First-principles data

- indium manganite (No. 194), (10$\bar{1}$0) surface plane, outermost layer MnO$_{2}$, subsurface In$_{2}$O$_{2}$, from the bulk band edges: r²SCAN+U surface IP 4.86 eV
- Fe6CoIr (P4/mmm): DFT-r2SCAN G-modulus 99.4 GPa, E 258 GPa, Poisson's ratio ν 0.30, theoretical density 10.1 g/cm3, B 210 GPa, universal anisotropy index A^U 0.41
- wittichenite (BiCu$_{3}$S$_{3}$), Bi-on-S antisite, 4a (0.12, 0.55, 0.75): r²SCAN with HSE06 band edges charge-state transition level (0/-) referenced to the VBM 0.87 eV, charge-state transition level (0/-) under the CBM 0.84 eV
- gallium antimonate (No. 65): DFT-r2SCAN cell volume per atom 10.8 Å3/atom
- YMnCrO5 (P21/c): r²SCAN+U VB effective density of states at room temperature 1.8e+20 cm^-3, ΔE to next VB (same spin) 0.00 eV, energy distance to the opposite-spin VBM 1.35 eV
- C9H9Cl3 (P-1): r²SCAN+rVV10 shifted to the HSE06 gap principal refractive index at 589 nm (axis close to the bc-plane normal) 1.59, principal refractive index at 589 nm (13° from b) 1.97, principal refractive index at 589 nm (axis inclined 43° to c) 1.98
- SrMgRh$_{2}$Ge$_{2}$ (No. 99): DFT-r2SCAN abs. cross section per particle volume (small sphere in water, 400–700 nm) 19 μm²/μm³, abs. cross section per particle volume (small sphere in water, 700–1350 nm) 6.5 μm²/μm³
- PdZn2Al6 (Immm): DFT-r2SCAN shortest Pd–Al bond length 2.53 angstrom, shortest Zn–Al bond length 2.56 angstrom
- RuSb (No. 62): DFT-r2SCAN dip position in the reflection spectrum 460 nm, reflectivity at the bottom of the spectral dip 38 %
- Zn$_{2}$Si$_{2}$AsP$_{3}$ (No. 5): DFT-r2SCAN C46 0.5 GPa
- Na3Tl2AcO6 (C2/m): DFT-r2SCAN electron effective mass m* 0.31 m_e
- rhombohedral perovskite potassium niobium oxide, Cd-for-Nb substitution, substituted fraction x = 1/7: MACE-MPA-0 (machine-learned potential) energy of substitution 9.74 eV
- cesium 5-azidotetrazolate (No. 19): DFT-r2SCAN K/G 1.98, longitudinal acoustic velocity 2.67 km s⁻¹, shear sound velocity 1.47 km s⁻¹, mean sound speed 1.64 km s⁻¹, T$_{Debye}$ 192 K, κ$_{min}$ 0.49 W m⁻¹ K⁻¹
- CuCoCrO$_{4}$ (No. 91), at T = 600 K: r²SCAN+U lattice heat conductivity 3.6 W m⁻¹ K⁻¹, monoisotopic lattice thermal conductivity 3.6 W m⁻¹ K⁻¹, lattice thermal conductivity at a grain size of 100 nm 2.7 W m⁻¹ K⁻¹, thermal diffusivity α (lattice only) 0.91 mm²/s, isochoric volumetric heat capacity 3.92 MJ/(m³ K), heat-capacity-weighted relative anharmonic linewidth (% of phonon frequency) 4.7
- Zn$_{5}$In$_{2}$S$_{8}$ (No. 119): DFT-r2SCAN bulk modulus K 59 GPa
- Sc$_{4}$W$_{2}$In$_{3}$C$_{3}$ (No. 15): DFT-r2SCAN average Bader volume of Sc 10.6 Å^3, average Bader volume of W 17.5 Å^3, average Bader volume of In 26.9 Å^3, average Bader volume of C 13.6 Å^3
- Sr$_{3}$Mg$_{7}$Pd$_{4}$ (No. 12): DFT-r2SCAN 4d-projected electron count per Pd site in the occupied bands 9.7, DOS-weighted average of E − E$_{F}$ over occupied Pd 4d states -3.02 eV
- TaWMo$_{2}$ (No. 123), (110) surface plane, film thickness 6.7 Å: DFT-HSE06 work function Φ 4.78 eV
- 1T-hafnium disulphide (No. 164): r²SCAN+D3(BJ) lowest optical phonon frequency at Γ (imaginary shown as negative) 159.6 cm^-1
- Ca$_{3}$Pd$_{4}$Al$_{7}$ (No. 12): DFT-r2SCAN Ca 3d partial density of states at the Fermi level per eV per Ca atom 0.29, Pd 4d partial density of states at the Fermi level per eV per Pd atom 0.16, Al 3p partial density of states at the Fermi level per eV per Al atom 0.37
- LaCu$_{4}$AsP$_{2}$ (No. 129): DFT-r2SCAN Drude plasma frequency 2.93 eV, RMS Fermi velocity 5.86 ×10⁵ m/s, ρ$_{0λ}$ product 35.0 ×10⁻¹⁶ Ω m², plasma frequency along the direction where it is lowest 2.64 eV, highest plasma frequency ω$_{p}$ in any direction 3.07 eV, resistivity–mean free path product along the best axis 33.0 ×10⁻¹⁶ Ω m²
- amorphous Hf67Y22Lu11 oxide: r²SCAN+rVV10 (remark: a learned potential made the glass) density (d) 8.573 g/cm3, E 142.095 GPa, average cation CN 6.463, average nearest-neighbor bond length 2.166 angstrom, E$_{form}$ -3.783 eV atom⁻¹
- amorphous Fe69B18Nb7Ge6: DFT-r2SCAN (remark: a learned potential made the glass) density (d) 7.530 g/cm3, mean coordination number ⟨r⟩ 12.025, average nearest-neighbor bond length 2.513 angstrom, E$_{form}$ 0.012 eV atom⁻¹
- PtBe4Al (F-43m): MS2 theoretical density 7.30 g/cm3, density of states at the Fermi level 0.16 per eV per atom
- TiV$_{2}$C$_{3}$ (No. 12): r²SCAN+Gutzwiller DFT+Gutzwiller mass renormalization 1.08, Sommerfeld coefficient γ per formula unit in the Gutzwiller approximation 6.9 mJ/(mol K²), single-axis root-mean-square local moment of the most magnetic atom in the Gutzwiller approximation 1.677 μ_B
- Nb8Fe2PdSb4 (I-42m): r²SCAN + spin-orbit coupling magnetocrystalline anisotropy coefficient 1.38 MJ/m³, magnetic anisotropy energy (MAE) 1.2 meV per magnetic atom
- GaAl$_{7}$O$_{12}$ (No. 148), Si-for-Ga substitution: DFT-HSE06 charge-state transition level (+/-) referenced to the VBM 6.54 eV, charge-state transition level (+/-) under the CBM 0.91 eV
- SrPd$_{5}$Ge$_{2}$ (No. 71), ε$_{biax}$ = +3.6% in the (001) plane: DFT-r2SCAN largest Sr–ligand distance in the first coordination shell 4.124 angstrom, ε$_{⊥}$ (normal to the (001) plane) -3.567 %
- CaAu$_{10}$Sn (No. 47): DFT-r2SCAN electronic density of states N(E$_{F}$) with SO coupling 0.40 per eV per atom
- Y4SbAsSe2 (P2/m): r²SCAN+rVV10 real dielectric function ε$_{1}$(633 nm) 4.6, imaginary dielectric function ε$_{2}$(633 nm) 3.4
- La5Ir2AgIn2 (P4/mbm): DFT-r2SCAN E$_{f}$ -0.61 eV atom⁻¹
- BaMgAu$_{2}$ (No. 62): DFT-r2SCAN E$_{f}$ -0.73 eV atom⁻¹